Computed values

monoclinic yttrium copper tin sulfide YCuSnS3 (space group P2_1/m, No. 11), hole transport / r²SCAN + spin-orbit coupling / thermopower S with 1e+18 carriers/cm³ at 600 K 647 μV/K / thermopower S with 1e+19 carriers/cm³ at 600 K 450 μV/K / thermopower S with 1e+20 carriers/cm³ at 600 K 266 μV/K / thermopower S with 1e+21 carriers/cm³ at 600 K 125 μV/K
tetragonal AgCuCdSiTe4 (space group I-4, No. 82), conduction-band electrons / r²SCAN + spin-orbit coupling (remark: The undoped crystal's own electrons and holes change the coefficient by 10 μV/K or more up to 10¹⁸ per cm³ at 900 K, and the second set's often at heavier doping and lower temperature too. Those values hang on the gap, and on giving electrons and holes the same relaxation time. r2SCAN usually makes a gap too narrow. HSE06 gives these bands a gap of 0.96 eV) / thermopower S with 1e+18 carriers/cm³ at 600 K -395 μV/K / thermopower S with 1e+19 carriers/cm³ at 600 K -238 μV/K / thermopower S with 1e+20 carriers/cm³ at 600 K -116 μV/K
hexagonal lithium terbium germanide LiTbGe (space group P-62m, No. 189), conduction-band electrons / DFT-HSE06 / thermopower S with 1e+18 carriers/cm³ at 600 K -35 μV/K / thermopower S with 1e+19 carriers/cm³ at 600 K -40 μV/K / thermopower S with 1e+20 carriers/cm³ at 600 K -63 μV/K / thermopower S with 1e+21 carriers/cm³ at 600 K -21 μV/K
monoclinic yttrium bismuth indium oxide YBi2InO6 (space group P2_1/c, No. 14), hole transport / r²SCAN + spin-orbit coupling / thermopower S with 1e+18 carriers/cm³ at 600 K 796 μV/K / thermopower S with 1e+19 carriers/cm³ at 600 K 598 μV/K / thermopower S with 1e+20 carriers/cm³ at 600 K 399 μV/K / thermopower S with 1e+21 carriers/cm³ at 600 K 201 μV/K